We ran a learned potential, on slabs that it relaxed and DFT didn't on rhabdophane-type neodymium phosphate and found that its equilibrium morphology flatness from MLFF-optimised slabs without DFT re-optimisation is 1 and its Wulff shape sphericity (MLIP-relaxed slabs, no DFT relaxation) is 0.85.